First-principles data

Compound  Symmetry  System  Theory  Remark  Result
FeTaF6  Fm-3m  -  PET-OMat-S (machine-learned potential)  -  softest optical mode frequency at q = 0 (negative if unstable) 51.23 cm⁻¹
pyrochlore Lu2Sn2O7  -  -  r²SCAN  -  softest optical mode frequency at q = 0 (negative if unstable) 52.39 cm⁻¹; average high-frequency dielectric constant 4.061; mean long-wavelength refractive index 2.015; birefringence Δn (ne − no) 0.000
Ti3Fe2Ag  P4/mmm  -  PET-OMat-S (machine-learned potential)  -  softest optical mode frequency at q = 0 (negative if unstable) 71.02 cm⁻¹
PbZnSe2  Pmn21  -  PET-OMAD-S (machine-learned potential)  -  softest optical mode frequency at q = 0 (negative if unstable) 31.00 cm⁻¹
SrBi2O4  C2/m  +2% strain applied along the [001] axis  rVV10  -  softest optical mode frequency at q = 0 (negative if unstable) 36.21 cm⁻¹
Zr2RuIn  P4/mmm  at the lattice parameters of Zr2FeIn  HISS  doubtful: it relaxed to a cell whose proportions differ from the given one's by over 8%  softest optical mode frequency at q = 0 (negative if unstable) 94.70 cm⁻¹
Zr3Co  Cmcm  shear strain of +2.25% between the [010] and [001] directions  PBEsol  -  softest optical mode frequency at q = 0 (negative if unstable) 81.43 cm⁻¹
CaAgSCl  R-3m  at the lattice parameters of CaAgSeCl  HSE06+D3  -  softest optical mode frequency at q = 0 (negative if unstable) 46.28 cm⁻¹
RhSn2  I4/mcm  +3% biaxial strain in the (110) plane  PBEsol  -  softest optical mode frequency at q = 0 (negative if unstable) 83.51 cm⁻¹
Ag2Pd3Sn2  R3m  -  PBEsol  -  softest optical mode frequency at q = 0 (negative if unstable) 54.34 cm⁻¹; phonon-limited in-plane resistivity ρab at room temperature 8.485 uOhm cm; phonon-limited electrical resistivity ρc at room temperature 22.11 uOhm cm; λ 0.248; electron mean free path (EMFP) at room temperature 14.09 nm
CuAu-ordered Ga0.5Al0.5N  -  -  PET-OMAD-S (machine-learned potential)  -  softest optical mode frequency at q = 0 (negative if unstable) 246.0 cm⁻¹; directionally averaged lattice thermal conductivity κL at room temperature 132.5 W/(m·K); κL (⊥ c, 300 K) 145.3 W/(m·K); c-axis lattice thermal conductivity at room temperature 106.9 W/(m·K); Tr(κL)/3 at room temperature with zero isotopic mass variance 141.2 W/(m·K)
CaMo2O4  I41/amd  -  r²SCAN  -  softest optical mode frequency at q = 0 (negative if unstable) -176.2 cm⁻¹
TaPt  P4/mmm  -  LDA  -  softest optical mode frequency at q = 0 (negative if unstable) 124.9 cm⁻¹
Na3In2GaO6  P-31m  +2% strain applied along the [0001] axis  r²SCAN  -  softest optical mode frequency at q = 0 (negative if unstable) 78.83 cm⁻¹; average high-frequency dielectric constant 3.475; mean long-wavelength refractive index 1.864; birefringence Δn (ne − no) -0.190
MoSTe  Cm  +1.5% uniaxial strain along [010]  r2SCAN+D3(BJ)  -  softest optical mode frequency at q = 0 (negative if unstable) 81.65 cm⁻¹
Ti2ZnGa  I4/mmm  -  HSE06  -  softest optical mode frequency at q = 0 (negative if unstable) 177.3 cm⁻¹
Cd3Zn2Te5  R3m  -  HSE06  -  softest optical mode frequency at q = 0 (negative if unstable) 23.74 cm⁻¹
β-NiAl  -  shear strain of +1.5% between the [110] and [001] directions  LDA  -  softest optical mode frequency at q = 0 (negative if unstable) 301.0 cm⁻¹
VW2  I4/mmm  shear strain of +1.5% between the [001] and [110] directions  r²SCAN  -  softest optical mode frequency at q = 0 (negative if unstable) 164.0 cm⁻¹
SrRhGe3  I4mm  at 2.5 GPa  r²SCAN  -  softest optical mode frequency at q = 0 (negative if unstable) 109.4 cm⁻¹
ordered InP0.6Sb0.4  C2  -  PBEsol  -  softest optical mode frequency at q = 0 (negative if unstable) 53.65 cm⁻¹
Heusler MgPd2In  -  at the lattice parameters of TiPd2In  PBEsol  -  softest optical mode frequency at q = 0 (negative if unstable) 114.8 cm⁻¹
K2Pd3Se4  Fmmm  -  SevenNet-l3i5 (machine-learned potential)  -  softest optical mode frequency at q = 0 (negative if unstable) 28.29 cm⁻¹
Mn3CoPtNi5  Pm  -  PET-OMat-S (machine-learned potential)  -  softest optical mode frequency at q = 0 (negative if unstable) 86.18 cm⁻¹